Computed values

With r²SCAN, we obtain for HfPd$_4$Zn$_2$Ga [P4/mmm] a plasma frequency of 5.62 eV, a root-mean-square Fermi velocity of 6.42 ×10⁵ m/s, a ρ·λ of 10.8 ×10⁻¹⁶ Ω m², a plasma frequency along the direction where it is lowest of 4.21 eV, a largest principal plasma frequency of 6.21 eV and a resistivity–mean free path product along the best axis of 9.28 ×10⁻¹⁶ Ω m².